rhombohedral ordered Ga0.25Al0.75P0.5Sb0.5 (R3m) | HSE | conduction-band effective mass: 0.14 m_0
InGa4P4Sb (R3m) | TASK | conduction-band effective mass: 0.21 m_0
monoclinic FrRb4F5 (C2/m) | r²SCAN | conduction-band effective mass: 0.45 m_0
triclinic C18H14O2Se2 (P-1), +1.5% (001) biaxial strain | r2SCAN+D3(BJ) (remark: doubtful) | conduction-band effective mass: 1.08 m_0
monoclinic WAlO4 (C2/m), +1.2% (001) biaxial strain | r²SCAN (remark: doubtful) | conduction-band effective mass: 3.87 m_0
rhombohedral Cs2BiSbS4 (R3m), superlattice with 2/2 periodicity | HSE | conduction-band effective mass: 0.27 m_0
triclinic C14H14N4O4 (P-1) | TASK (remark: doubtful) | conduction-band effective mass: 3.84 m_0
Mg2CuInS4 (I-42m) | r²SCAN | conduction-band effective mass: 0.23 m_0